Computed values

| Compound | Space group | System | Method | Least vertical distance from the electrons' band to the next, near its edge, in HSE06, up to 5 eV [eV] | Limited density-of-states mass of the electrons in HSE06 [mₑ] |
|---|---|---|---|---|---|
| CuPS | #144 | carriers: electrons | HSE06 hybrid DFT | 0.01 | 1.30 |